First-principles data

| Compound | Space group | Case | Method | Average Mössbauer isomer shift (IS) referenced to iridium metal [mm/s] |
|---|---|---|---|---|
| Ir5FeNb2 | Amm2, No. 38 | 193Ir Mössbauer spectrum | r2SCAN | 0.76 |
| RhIr3Si4 | Pm | 193Ir Mössbauer spectrum | r2SCAN | -0.48 |
| Ga3Ir4ZrCa2 | P-4m2, No. 115 | 193Ir Mössbauer spectrum | r2SCAN | 0.77 |
| Ir3Ca4 | C2/c, No. 15 | 193Ir Mössbauer spectrum | r2SCAN | 2.24 |
| Mg3VIr4 | P4/mmm | 193Ir Mössbauer spectrum | r2SCAN | 0.20 |
| PtIr3Zr2Si4 | P-4m2, No. 115 | 193Ir Mössbauer spectrum | r2SCAN | 0.77 |
| La3Ir3Si7 | Amm2 | 193Ir Mössbauer spectrum | r2SCAN | 0.87 |
| Y5HfIr6 | Cmmm | 193Ir Mössbauer spectrum | r2SCAN | 1.31 |
| SnIr4Mg5 | C2/m, No. 12 | 193Ir Mössbauer spectrum | r2SCAN | -0.41 |
| Ir6RhFe5 | Cmmm, No. 65 | 193Ir Mössbauer spectrum | r2SCAN | 0.50 |
| Sn4PtIr3Mg2 | P-4m2, No. 115 | 193Ir Mössbauer spectrum | r2SCAN | -0.22 |
| Y2TiIr4P3 | P-4m2 | 193Ir Mössbauer spectrum | r2SCAN | 0.08 |
| Al16Ir7Nb6 | Fm-3m, No. 225 | 193Ir Mössbauer spectrum | r2SCAN | 0.75 |
| Ir3Nb12Ta | Pmmm, No. 47 | 193Ir Mössbauer spectrum | r2SCAN | 1.61 |